Computed values

r²SCAN predicts that CrW4 (space group I4/m) has a DOS at the Fermi level of 0.46 per eV per atom.
r2SCAN+U predicts that ScAu2NiO6 (space group C2/c) has a DOS at the Fermi level of 0.29 per eV per atom.
r2SCAN+U predicts that Fe2CoNiSr4O12 (space group Cm) has a DOS at the Fermi level of 0.20 per eV per atom.
r²SCAN gives AuYLa2 (space group P4mm) a DOS at the Fermi level of 0.86 per eV per atom.
r²SCAN predicts that Cu2Pt2Ni3 (space group C2/m) has a DOS at the Fermi level of 0.93 per eV per atom.
r²SCAN predicts that Nb5W4Al (space group P4/mmm) has a DOS at the Fermi level of 0.43 per eV per atom.
r²SCAN gives Ta2ScB6 (space group P6/mmm) a DOS at the Fermi level of 0.20 per eV per atom.
r²SCAN gives GaSr2Ge (space group Amm2) a DOS at the Fermi level of 0.34 per eV per atom.